Calculated properties

[DFT-r2SCAN] LiBa4CaSi8B4O28 [Cm], (11-1) surface: surface formation energy = 0.91 J m-2
[DFT-r2SCAN] Sc3CO2 [Immm], (010) surface: surface formation energy = 1.35 J m-2
[r2SCAN+rVV10] Mo1 Re2 Ti1 (111) surface [Fm-3m, No. 225]: surface formation energy = 3.87 J m-2
[r2SCAN+rVV10] Bi1 Br1 S1 (0001) surface [P-3m1, No. 164]: surface formation energy = 0.11 J m-2
[DFT-r2SCAN] Hf3AlO [Cmcm], (130) surface: surface formation energy = 1.71 J m-2
[r2SCAN+rVV10] Gd1 Li2 N3 Si1 (11-1) surface [C2/m, No. 12]: surface formation energy = 0.96 J m-2
[DFT-r2SCAN] Al1 As1 B1 Bi1 O6 (001) surface [P21, No. 4]: surface formation energy = 0.60 J m-2
[r2SCAN+rVV10] ZnTe [F-43m], (331) surface (remark: may be polar): surface formation energy = 0.60 J m-2; vs experiment: ZnTe (F-43m): surface energy = 0.56 J/m² ((110) face, fracture energy, fracture experiments)
[MS-PBEl] Ga3 Mg2 Pd2 (001) surface [C2/m, No. 12], thickness t = 12.4 Å (remark: doubtful: it includes the strain energy of another functional's geometry): surface formation energy = 1.29 J m-2
[r2SCAN+U] C2 Fe1 Mg1 O6 (1-11) surface [P-1, No. 2], terminated by 2 O over MgFeC2O2: surface formation energy = 0.58 J m-2
[TM] Ag3 Au1 (001) surface [Cmcm, No. 63], thickness t = 4.7 Å (remark: doubtful: it includes the strain energy of another functional's geometry): surface formation energy = 1.18 J m-2
[DFT-r2SCAN] D019 Fe3Sn (10-10) surface, terminated by Sn over Fe: surface formation energy = 1.18 J m-2